Calculated properties

Compound & Symmetry & Method & Result \\
\hline
TiTa6W5 & Immm & r²SCAN & imaginary part of the interband dielectric function at 0.5 eV 108; imaginary part of the interband dielectric function at 0.75 eV 62; imaginary part of the interband dielectric function at 1 eV 25; imaginary part of the interband dielectric function at 1.25 eV 18; imaginary part of the interband dielectric function at 1.5 eV 16; imaginary part of the interband dielectric function at 2 eV 15 \\
Y2ScZr3N6 & C2/m & r²SCAN & imaginary part of the interband dielectric function at 0.5 eV 13; imaginary part of the interband dielectric function at 0.75 eV 4.5; imaginary part of the interband dielectric function at 1 eV 2.9; imaginary part of the interband dielectric function at 1.25 eV 1.8; imaginary part of the interband dielectric function at 1.5 eV 1.2; imaginary part of the interband dielectric function at 2 eV 0.52 \\
LaIr2GaSn & P4/nmm & r²SCAN & imaginary part of the interband dielectric function at 3 eV 13; imaginary part of the interband dielectric function at 5 eV 8.0 \\
Hf2CuSi4 & Cmcm & r²SCAN & imaginary part of the interband dielectric function at 0.5 eV 36; imaginary part of the interband dielectric function at 0.75 eV 36; imaginary part of the interband dielectric function at 1 eV 41; imaginary part of the interband dielectric function at 1.25 eV 31; imaginary part of the interband dielectric function at 1.5 eV 27; imaginary part of the interband dielectric function at 2 eV 24 \\
LaAu11Al & C2/m & r²SCAN & imaginary part of the interband dielectric function at 0.5 eV 105; imaginary part of the interband dielectric function at 0.75 eV 64; imaginary part of the interband dielectric function at 1 eV 47; imaginary part of the interband dielectric function at 1.25 eV 39; imaginary part of the interband dielectric function at 1.5 eV 25; imaginary part of the interband dielectric function at 2 eV 16 \\
Y2TiPt3Al4 & P-4m2 & r²SCAN & imaginary part of the interband dielectric function at 3 eV 9.0; imaginary part of the interband dielectric function at 5 eV 7.3 \\
YCu3Ga4 & P4/mmm & r²SCAN & imaginary part of the interband dielectric function at 0.5 eV 70; imaginary part of the interband dielectric function at 0.75 eV 44; imaginary part of the interband dielectric function at 1 eV 27; imaginary part of the interband dielectric function at 1.25 eV 18; imaginary part of the interband dielectric function at 1.5 eV 20; imaginary part of the interband dielectric function at 2 eV 16 \\
Ti3Rh4Cu & R-3m & r²SCAN & imaginary part of the interband dielectric function at 0.5 eV 51; imaginary part of the interband dielectric function at 0.75 eV 38; imaginary part of the interband dielectric function at 1 eV 36; imaginary part of the interband dielectric function at 1.25 eV 28; imaginary part of the interband dielectric function at 1.5 eV 24; imaginary part of the interband dielectric function at 2 eV 21 \\
TiPd6Sn & P4/mmm & r²SCAN & imaginary part of the interband dielectric function at 0.5 eV 20; imaginary part of the interband dielectric function at 0.75 eV 40; imaginary part of the interband dielectric function at 1 eV 56; imaginary part of the interband dielectric function at 1.25 eV 47; imaginary part of the interband dielectric function at 1.5 eV 46; imaginary part of the interband dielectric function at 2 eV 43 \\
PrMgPt & P-62m & r²SCAN & imaginary part of the interband dielectric function at 3 eV 7.1; imaginary part of the interband dielectric function at 5 eV 7.2 \\
MgCo4B4 & P42/nmc & r²SCAN & imaginary part of the interband dielectric function at 3 eV 12; imaginary part of the interband dielectric function at 5 eV 8.2 \\
LaY3Mg2 & P4/mmm & r²SCAN & imaginary part of the interband dielectric function at 0.5 eV 74; imaginary part of the interband dielectric function at 0.75 eV 48; imaginary part of the interband dielectric function at 1 eV 32; imaginary part of the interband dielectric function at 1.25 eV 23; imaginary part of the interband dielectric function at 1.5 eV 19; imaginary part of the interband dielectric function at 2 eV 18 \\
V3Ru7 & Immm & r²SCAN & imaginary part of the interband dielectric function at 0.5 eV 111; imaginary part of the interband dielectric function at 0.75 eV 72; imaginary part of the interband dielectric function at 1 eV 85; imaginary part of the interband dielectric function at 1.25 eV 73; imaginary part of the interband dielectric function at 1.5 eV 61; imaginary part of the interband dielectric function at 2 eV 55 \\
Rh4IrPt4 & I4/mmm & r²SCAN & imaginary part of the interband dielectric function at 0.5 eV 130; imaginary part of the interband dielectric function at 0.75 eV 72; imaginary part of the interband dielectric function at 1 eV 58; imaginary part of the interband dielectric function at 1.25 eV 47; imaginary part of the interband dielectric function at 1.5 eV 41; imaginary part of the interband dielectric function at 2 eV 27 \\
TiVZn2 & P4/mmm & r²SCAN & imaginary part of the interband dielectric function at 0.5 eV 56; imaginary part of the interband dielectric function at 0.75 eV 42; imaginary part of the interband dielectric function at 1 eV 40; imaginary part of the interband dielectric function at 1.25 eV 31; imaginary part of the interband dielectric function at 1.5 eV 23; imaginary part of the interband dielectric function at 2 eV 21 \\
NbCoB3 & Cmcm & r²SCAN & imaginary part of the interband dielectric function at 3 eV 17; imaginary part of the interband dielectric function at 5 eV 11 \\
Y2NiPt3In2 & P3m1 & r²SCAN & imaginary part of the interband dielectric function at 3 eV 9.2; imaginary part of the interband dielectric function at 5 eV 7.4 \\
Ba5Au4In & P4/mmm & r²SCAN & imaginary part of the interband dielectric function at 0.5 eV 48; imaginary part of the interband dielectric function at 0.75 eV 22; imaginary part of the interband dielectric function at 1 eV 12; imaginary part of the interband dielectric function at 1.25 eV 11; imaginary part of the interband dielectric function at 1.5 eV 10; imaginary part of the interband dielectric function at 2 eV 7.2 \\
FeRh3Zn2 & P4/mmm & r²SCAN & imaginary part of the interband dielectric function at 0.5 eV 47; imaginary part of the interband dielectric function at 0.75 eV 39; imaginary part of the interband dielectric function at 1 eV 33; imaginary part of the interband dielectric function at 1.25 eV 24; imaginary part of the interband dielectric function at 1.5 eV 25; imaginary part of the interband dielectric function at 2 eV 23 \\
ZrRuPdGa & I-4m2 & r²SCAN & imaginary part of the interband dielectric function at 0.5 eV 24; imaginary part of the interband dielectric function at 0.75 eV 16; imaginary part of the interband dielectric function at 1 eV 18; imaginary part of the interband dielectric function at 1.25 eV 19; imaginary part of the interband dielectric function at 1.5 eV 20; imaginary part of the interband dielectric function at 2 eV 21 \\
D03-ordered Fe3Al & - & r²SCAN & imaginary part of the interband dielectric function at 0.5 eV 9.8; imaginary part of the interband dielectric function at 0.75 eV 9.7; imaginary part of the interband dielectric function at 1 eV 15; imaginary part of the interband dielectric function at 1.25 eV 17; imaginary part of the interband dielectric function at 1.5 eV 17; imaginary part of the interband dielectric function at 2 eV 20 \\
Ag5Ga2Sn & Immm & r²SCAN & imaginary part of the interband dielectric function at 3 eV 7.5; imaginary part of the interband dielectric function at 5 eV 3.8 \\
Y2MgNi & P4/mmm & r²SCAN & imaginary part of the interband dielectric function at 3 eV 8.6; imaginary part of the interband dielectric function at 5 eV 6.2 \\
Ca2Ir2P & C2/c & r²SCAN & imaginary part of the interband dielectric function at 0.5 eV 34; imaginary part of the interband dielectric function at 0.75 eV 32; imaginary part of the interband dielectric function at 1 eV 20; imaginary part of the interband dielectric function at 1.25 eV 15; imaginary part of the interband dielectric function at 1.5 eV 13; imaginary part of the interband dielectric function at 2 eV 12 \\
HfNb2Zn6 & R-3m & r²SCAN & imaginary part of the interband dielectric function at 3 eV 12; imaginary part of the interband dielectric function at 5 eV 16 \\
LaPd6In6 & Immm & r²SCAN & imaginary part of the interband dielectric function at 0.5 eV 116; imaginary part of the interband dielectric function at 0.75 eV 51; imaginary part of the interband dielectric function at 1 eV 32; imaginary part of the interband dielectric function at 1.25 eV 25; imaginary part of the interband dielectric function at 1.5 eV 21; imaginary part of the interband dielectric function at 2 eV 19 \\
BaInSn4 & F-43m & r²SCAN & imaginary part of the interband dielectric function at 0.5 eV 177; imaginary part of the interband dielectric function at 0.75 eV 147; imaginary part of the interband dielectric function at 1 eV 66; imaginary part of the interband dielectric function at 1.25 eV 55; imaginary part of the interband dielectric function at 1.5 eV 36; imaginary part of the interband dielectric function at 2 eV 22 \\
La3Ni2Ga3 & P-62m & r²SCAN & imaginary part of the interband dielectric function at 0.5 eV 64; imaginary part of the interband dielectric function at 0.75 eV 52; imaginary part of the interband dielectric function at 1 eV 52; imaginary part of the interband dielectric function at 1.25 eV 42; imaginary part of the interband dielectric function at 1.5 eV 32; imaginary part of the interband dielectric function at 2 eV 17 \\
Sr2Pt4GaGe3 & P-4m2 & r²SCAN & imaginary part of the interband dielectric function at 0.5 eV 80; imaginary part of the interband dielectric function at 0.75 eV 42; imaginary part of the interband dielectric function at 1 eV 38; imaginary part of the interband dielectric function at 1.25 eV 27; imaginary part of the interband dielectric function at 1.5 eV 18; imaginary part of the interband dielectric function at 2 eV 15 \\
PdCu12Au3 & P4/mmm & r²SCAN & imaginary part of the interband dielectric function at 3 eV 7.9; imaginary part of the interband dielectric function at 5 eV 5.3 \\
Ti8ON7 & Fm-3m & r²SCAN & imaginary part of the interband dielectric function at 0.5 eV 72; imaginary part of the interband dielectric function at 0.75 eV 82; imaginary part of the interband dielectric function at 1 eV 65; imaginary part of the interband dielectric function at 1.25 eV 26; imaginary part of the interband dielectric function at 1.5 eV 15; imaginary part of the interband dielectric function at 2 eV 6.4 \\
Sr2Pd3Ag & R-3m & r²SCAN & imaginary part of the interband dielectric function at 0.5 eV 29; imaginary part of the interband dielectric function at 0.75 eV 24; imaginary part of the interband dielectric function at 1 eV 29; imaginary part of the interband dielectric function at 1.25 eV 24; imaginary part of the interband dielectric function at 1.5 eV 17; imaginary part of the interband dielectric function at 2 eV 18 \\